C14H8O2 (P21/c), at 1.5 GPa | HSE06+D3 | calculated minimum direct energy gap: 3.377 eV
LaZr9O20 (P1) | r2SCAN shifted to the HSE06 gap | RI (long-wavelength limit): 2.18 | electronic dielectric constant: 4.74 | RI at 589 nm: 2.28 | Δn (long-wavelength limit): 0.170 | optical anisotropy Δn (589 nm): 0.290 | direct absorption onset at α = 1 μm⁻¹: 2.36 eV
La4MgTi3O12 (P-1), (010) surface | DFT-r2SCAN | surface energy: 1.27 J/m²
monoclinic AsBi<sub>3</sub>Se<sub>3</sub> (P2<sub>1</sub>/m, No. 11) | r2SCAN + SOC (remark: The undoped crystal's own electrons and holes change the coefficient by 10 μV/K or more up to 10¹⁹ per cm³ at 300 K, up to 10²⁰ at 600 K and up to 10²⁰ at 900 K, and the second set's often at heavier doping and lower temperature too. Those values, of which some even have their sign reversed, hang on the gap, and on giving electrons and holes the same relaxation time. r2SCAN usually makes a gap too narrow. HSE06 gives these bands a gap of 0.04 eV) | undoped σ/τ along the least conducting axis at 300 K: 0.16 ×10¹⁸ per Ω m s | undoped σ/τ along the least conducting axis at 600 K: 1.3 ×10¹⁸ per Ω m s | undoped σ/τ along the least conducting axis at 900 K: 4.1 ×10¹⁸ per Ω m s
hexagonal Pt<sub>2</sub>Si<sub>3</sub> (P6<sub>3</sub>/mmc, No. 194), ε = +1% along [11-20], all other strain components zero | DFT-r2SCAN | calculated band gap: 0.00 eV
Nb(100) [Im-3m]/GeTe(100) [Fm-3m] | r2SCAN+rVV10 | minimum interfacial distance: 2.51 Å | interfacial dipole energy: -0.86 eV
rhombohedral CrO<sub>24</sub>P<sub>6</sub>V<sub>3</sub> (R3, No. 146) | r2SCAN+U | P–O nearest-neighbor distance: 1.49 Å | V–O nearest-neighbor distance: 1.81 Å | Cr–O nearest-neighbor distance: 1.95 Å
Na<sub>3</sub>AgO<sub>2</sub>(112) [Ibam]/BaTiO<sub>3</sub>(110) [P4mm] | r2SCAN+rVV10 | W<sub>sep</sub>: 1.23 J/m² | minimum interfacial distance: 1.87 Å | interfacial dipole energy: -1.49 eV